Calculated properties

| compound | space group | case | method | remark | result |
|---|---|---|---|---|---|
| rhombohedral LaAlO₃ | R3̄c | Ca_La-Mg_Al complex | HSE | a level of Ca_La–Mg_Al may be missing | complex binding energy (neutral pair from neutral constituents, energy cost of separating the pair) 0.66 eV |
| beta-Si₃N₄ | - | Ge_Si-Hf_Si complex | HSE | - | complex binding energy (EF at the VBM, energy cost of separating the pair) -0.06 eV; complex binding energy (EF at midgap, energy cost of separating the pair) -0.06 eV; complex binding energy (neutral pair from neutral constituents, energy cost of separating the pair) -0.06 eV |
| cubic Y2O3 | Ia-3 | Ge on Y's site next to a vacancy of O | r²SCAN | - | complex binding energy (Ge_Y[+] + V_O[2+] -> (Ge_Y–V_O)[3+], energy cost of separating the pair) 0.61 eV; complex binding energy (Ge_Y[+] + V_O[0] -> (Ge_Y–V_O)[+], energy cost of separating the pair) 2.52 eV; complex binding energy (Ge_Y[-] + V_O[0] -> (Ge_Y–V_O)[-], energy cost of separating the pair) 1.25 eV |
| ZnO | - | Sn_Zn-V_Zn complex | PBE0 | - | complex binding energy (Sn_Zn[2+] + V_Zn[0] -> (Sn_Zn–V_Zn)[2+], energy cost of separating the pair) 0.92 eV; complex binding energy (Sn_Zn[2+] + V_Zn[-] -> (Sn_Zn–V_Zn)[+], energy cost of separating the pair) 1.59 eV; complex binding energy (Sn_Zn[2+] + V_Zn[2-] -> (Sn_Zn–V_Zn)[0], energy cost of separating the pair) 2.21 eV |
| 3C-SiC | F4̄3m | O_C-V_C complex | HSE | - | complex binding energy (EF at the VBM, energy cost of separating the pair) -1.61 eV; complex binding energy (EF at midgap, energy cost of separating the pair) -0.09 eV; complex binding energy (EF at the CBM, energy cost of separating the pair) 2.16 eV; complex binding energy (neutral pair from neutral constituents, energy cost of separating the pair) 2.16 eV |
| hexagonal GeO₂ | - | Al_Ge-Al_Ge complex | HSE | the host may rearrange around Al_Ge–Al_Ge(+1); a lower state of Al_Ge–Al_Ge(+1) may be missing | complex binding energy (Fermi level at the host's own trapped hole's level, energy cost of separating the pair) 1.11 eV |
| wurtzite GaN | P63mc | P on N's site next to Si on Ga's site | HSE | - | complex binding energy (EF at the VBM, energy cost of separating the pair) -0.20 eV; complex binding energy (EF at midgap, energy cost of separating the pair) -0.04 eV; complex binding energy (EF at the CBM, energy cost of separating the pair) -0.04 eV; complex binding energy (neutral pair from neutral constituents, energy cost of separating the pair) -0.04 eV |
| β-Ga2O3 | C2/m | F on O's site next to N on O's site | HSE | - | complex binding energy (F_O[+] + N_O[+] -> (F_O–N_O)[2+], energy cost of separating the pair) -0.35 eV; complex binding energy (F_O[+] + N_O[0] -> (F_O–N_O)[+], energy cost of separating the pair) 0.06 eV; complex binding energy (F_O[+] + N_O[-] -> (F_O–N_O)[0], energy cost of separating the pair) 0.73 eV |
| rutile TiO₂ | P4₂/mnm | Nb_Ti-V_Ti complex | HSE | sensitive to the host's soft mode | complex binding energy (Nb_Ti[+] + V_Ti[4-] -> (Nb_Ti–V_Ti)[3-], energy cost of separating the pair) 0.32 eV |
| HfZrO₄ | Pc | Al_Zr-Si_Hf complex, ordered mixed crystal | r²SCAN | some electrons of Al_Zr–Si_Hf(-3) may be the host's own; some electrons of Si_Hf(-2) may be the host's own | complex binding energy (Al_Zr[-] + Si_Hf[2-] -> (Al_Zr–Si_Hf)[3-], energy cost of separating the pair) -0.05 eV |
| MgO | Fm-3m | Na on Mg's site next to interstitial H | HSE | - | complex binding energy (EF at the VBM, energy cost of separating the pair) 0.55 eV; complex binding energy (EF at midgap, energy cost of separating the pair) 0.83 eV; complex binding energy (EF at the CBM, energy cost of separating the pair) -0.28 eV; complex binding energy (neutral pair from neutral constituents, energy cost of separating the pair) 6.07 eV |
| InGaZnO₄ | P2/m | V_In-Hᵢ complex, ordered mixed crystal | r²SCAN | - | complex binding energy (V_In[2-] + Hᵢ[+] -> (V_In–Hᵢ)[-], energy cost of separating the pair) 2.16 eV; complex binding energy (V_In[3-] + Hᵢ[+] -> (V_In–Hᵢ)[2-], energy cost of separating the pair) 2.41 eV |
| monoclinic HfO₂ | P2₁/c | In_Hf-S_O complex | HSE | In_Hf–S_O(+5) can rearrange into a lower defect; In_Hf–S_O(+5) may not be converged; the host may rearrange around S_O(+6); S_O(+6) may not be converged; a level of In_Hf–S_O may be missing | complex binding energy (In_Hf[-] + S_O[6+] -> (In_Hf–S_O)[5+], energy cost of separating the pair) 1.99 eV |